Calculated properties

## ordered Mg0.75Zn0.25S (P-43m, No. 215)
r2SCAN results
powder SHG coefficient: 1.97 pm/V
maximum second-order NLO coefficient d for co-polarized fundamental and SH waves: 2.69 pm/V
real part of the refractive index: 2.032
nonlinear optical Miller delta δM: 0.064 pm/V